DFT results

Formula	Space group	Method	Result
CuPtTiW	P4mm	r²SCAN+SOC	volume of the unit cell 59.08 Å³; number of atoms in the cell 4
As<sub>2</sub>Gd<sub>3</sub>Te	P-3m1	r²SCAN	volume of the unit cell 162.1 Å³; number of atoms in the cell 6
Si3Ge4	C2/m	PBEsol	volume of the unit cell 606.2 Å³; number of formula units Z 4; volume per atom 21.65 Å³
CuLaNiY	Amm2	PET-OMat-S (machine-learned potential)	volume of the unit cell 178.9 Å³; number of atoms in the cell 8
AlN<sub>2</sub>Sc	Pna2<sub>1</sub>	r²SCAN	volume of the unit cell 193.9 Å³; number of formula units Z 4; volume per atom 12.12 Å³
B<sub>2</sub>GaO<sub>3</sub>S<sub>3</sub>Sr	P1	LDA	volume of the unit cell 147.3 Å³; number of formula units Z 1
Ag<sub>8</sub>In<sub>2</sub>Mg	C2/m	PBEsol	volume of the unit cell (22 atoms) 388.1 Å³
AgPt<sub>2</sub>Ta	I4/mmm	HSE06	volume of the unit cell (8 atoms) 126.5 Å³
GeVW	P4/nmm	optB88-vdW	volume of the unit cell (6 atoms) 89.16 Å³
β-AgVO3	Cm	r²SCAN+rVV10	volume of the unit cell (Z = 8) 488.8 Å³
NiO<sub>4</sub>Se	Cmcm	r²SCAN	volume of the unit cell (24 atoms) 277.9 Å³; volume per atom 11.58 Å³
MgMn<sub>4</sub>Nb	F-43m	r²SCAN	volume of the unit cell 349.0 Å³; number of formula units Z 4
InAlGa2As3Sb	Cm	r²SCAN	volume of the unit cell 410.3 Å³; number of formula units Z 2
3R-Se<sub>2</sub>W	R3m	GFN1-xTB (tight binding)	volume of the unit cell (hexagonal axes) 168.8 Å³; number of formula units Z 3
GaMoO<sub>3</sub>	R-3	HSE06	volume of the unit cell (hexagonal axes, 30 atoms) 324.3 Å³; volume per atom 10.81 Å³
CuInMgPt	F-43m	PET-OMAD-S (machine-learned potential)	volume of the unit cell (16 atoms) 256.1 Å³